gold gallium telluride AuGaTe [P2_1/c, #14] by r2SCAN+rVV10 => conventional cell volume 299.8 Å³, number of atoms in the cell 12
HfSi2N4 [P21/m] by GFN1-xTB (tight binding) => conventional cell volume 179.6 Å³, number of atoms in the cell 14, volume per atom 12.83 Å³